formula; space group; theory; plasma frequency [eV]; rms Fermi velocity [×10⁵ m/s]; resistivity times mean free path [×10⁻¹⁶ Ω m²]; lowest plasma frequency [eV]; highest plasma frequency [eV]; resistivity times mean free path along best axis [×10⁻¹⁶ Ω m²]
La2MgGa; P4/mmm; DFT (r2SCAN); 3.08; 3.01; 17.0; 2.84; 3.51; 14.0
CaY2Sn9; P4/mmm; DFT (r2SCAN); 6.52; 9.46; 11.6; 6.40; 6.75; 10.7
Mg3InAl; Pnma; DFT (r2SCAN); 6.35; 9.34; 12.0; 5.43; 7.23; 9.67
La2Fe2Si2N; C2/m; DFT (r2SCAN); 1.70; 2.30; 42.2; 1.44; 1.95; 34.4
Mn2Co2NiRhAl2; P-4m2; DFT (r2SCAN); 3.72; 4.66; 17.7; 3.64; 3.76; 17.4
CsTlAgCl4; Cmcm; r2SCAN+rVV10; 1.79; 3.11; 54.2; 0.31; 2.23; 35.8